We ran AM05 on LuFe₂O₄ [R-3m, rhombohedral] and found that its volume of the unit cell (hexagonal axes) is 248.6 Å³, its number of atoms in the cell is 21 and its volume per atom is 11.84 Å³. We ran r2SCAN+rVV10 on Tl₄SnSe₃ [I4/mcm, tetragonal] and found that its volume of the unit cell is 889.0 Å³ and its number of atoms in the cell is 32. We ran DFT-PBEsol on CaGe [Cmcm] and found that its volume of the unit cell (8 atoms) is 192.1 Å³. When Ti3Sn [Pm-3m] is calculated with MACE-MPA-0 (machine-learned potential), the volume of the unit cell is 72.00 Å³ and the number of formula units Z is 1. We ran DFT-HSE06 on HgZn₃Se₄ [Pmn2₁, orthorhombic] and found that its volume of the unit cell is 393.9 Å³, its number of formula units Z is 2 and its volume per atom is 24.62 Å³. We ran DFT-PBEsol on CsCl-type LaCd [Pm-3m] and found that its volume of the unit cell (2 atoms) is 57.49 Å³. When ordered Sn₀.₇₅Ge₀.₂₅Se [Pm, monoclinic] is calculated with r2SCAN+rVV10, the volume of the unit cell (8 atoms) is 211.1 Å³ and the volume per atom is 26.39 Å³. We ran DFT-r2SCAN on chalcopyrite AgGaS₂ [I-42d, tetragonal] and found that its volume of the unit cell is 343.8 Å³, its number of atoms in the cell is 16 and its volume per atom is 21.49 Å³. When C₈H₂₄Al₂N₂ [P2₁/c, monoclinic] is calculated with PET-OMat-S+D3(BJ) (machine-learned potential), the volume of the unit cell is 638.3 Å³, the number of formula units Z is 2 and the volume per atom is 8.866 Å³. We ran DFT-HSE06 on Cu2MgSnSe4 [I-4] and found that its volume of the unit cell is 388.8 Å³, its number of atoms in the cell is 16 and its volume per atom is 24.30 Å³. We ran DFT-r2SCAN on Zr₃In₂Ga [P4/mmm, tetragonal] and found that its volume of the unit cell (6 atoms) is 125.1 Å³. When K₂TlMnI₆ [P1, triclinic] is calculated with r2SCAN+U+rVV10, the volume of the unit cell is 797.0 Å³, the number of formula units Z is 2 and the volume per atom is 39.85 Å³.